Simulation summary

* ScAlN2 in R-3m: PET-OMAD-S+D3(BJ) (machine-learned potential) unit cell volume (hexagonal axes, 12 atoms) 114.0 Å³, volume per atom 9.501 Å³
* Cd4MgSTe4 in R3m: DFT-HSE06 unit cell volume (hexagonal axes, 30 atoms) 987.8 Å³
* Ga4Li2PtRh in R-3m: DFT-r2SCAN unit cell volume (hexagonal axes) 333.2 Å³, number of formula units Z 3, volume per atom 13.88 Å³
* Ge2LuNbO8 in I-4m2: SevenNet-l3i5 (machine-learned potential) unit cell volume 288.4 Å³, number of atoms in the cell 24, volume per atom 12.02 Å³
* BiZr3 in I-4: DFT-r2SCAN unit cell volume (32 atoms) 773.4 Å³
* C3Si2W in Cmc2_1: DFT-PBEsol unit cell volume 260.7 Å³, number of formula units Z 4, volume per atom 10.86 Å³
* La4IrS3 in I4/mmm: r2SCAN+rVV10 unit cell volume (Z = 2) 416.0 Å³
* Ba2LaNbO6 in C2/m: DFT-r2SCAN unit cell volume 323.7 Å³, number of formula units Z 2
* Cl3F in Cmc2_1: sX-LDA unit cell volume 367.3 Å³, number of atoms in the cell 16
* AgCl6CsInRb in F-43m: DFT-PBEsol unit cell volume (40 atoms) 1108 Å³, volume per atom 27.69 Å³
* MgTe3Zn2 in Pmm2: DFT-r2SCAN unit cell volume (Z = 2) 363.2 Å³, volume per atom 30.27 Å³
* ScZrNi4Ga2 in P-6m2: DFT-r2SCAN unit cell volume (8 atoms) 114.5 Å³
* CuSO4·H2O in P-1: r2SCAN+rVV10 unit cell volume (Z = 2) 172.4 Å³
* PTO in C2/m: DFT-PBEsol unit cell volume (Z = 4) 272.4 Å³
* In3Al2BAs6 in P3m1: DFT-r2SCAN unit cell volume (Z = 1) 289.9 Å³
* BaIn3Zn in I-4m2: optB86b-vdW unit cell volume (Z = 2) 278.1 Å³
* Hf2NiN in Cmcm: DFT-r2SCAN unit cell volume (Z = 4) 223.2 Å³
* GeSiTa2 in Pmm2: DFT-r2SCAN unit cell volume (4 atoms) 65.28 Å³
* As3Ba2Zn2 in C2/m: r2SCAN+rVV10 unit cell volume (Z = 4) 733.0 Å³, volume per atom 26.18 Å³
* CaCdO4 in P2_1/c: DFT-r2SCAN unit cell volume (Z = 2) 154.2 Å³
* CsScTe2 in P6_3/mmc: BEEF-vdW unit cell volume 299.2 Å³, number of formula units Z 2
* alpha-Hg3K2S8Sn2: DFT (LDA) unit cell volume 1535 Å³, number of formula units Z 4
* lithium superoxide in Pnnm: DFT-r2SCAN unit cell volume (6 atoms) 50.64 Å³
* MgPd in P4/mmm: AM05 (remark: doubtful: it relaxed to a cell whose proportions differ from the given one's by over 8%) unit cell volume 31.31 Å³, number of atoms in the cell 2
* AgLaYZn in F-43m: DFT (LDA) unit cell volume (Z = 4) 375.2 Å³
* Ta2Zr in I4/mmm: DFT-PBE unit cell volume (Z = 2) 119.4 Å³, volume per atom 19.90 Å³
* O6SiSrTe in P312: r2SCAN+rVV10 unit cell volume 114.2 Å³, number of formula units Z 1, volume per atom 12.69 Å³
* Cd4MgS3Te2 in R3m: DFT (LDA) unit cell volume (hexagonal axes) 831.0 Å³, number of formula units Z 3
* C2SiTa in P3m1: DFT-PBEsol unit cell volume (4 atoms) 48.77 Å³
* CuLi2SbSe4 in I-42m: DFT-PBEsol unit cell volume 375.2 Å³, number of atoms in the cell 16
* Mn6O11F in P1: r2SCAN+U unit cell volume (18 atoms) 171.5 Å³
* Ag23InBAs7S32 in P1: r2SCANh unit cell volume (64 atoms) 1427 Å³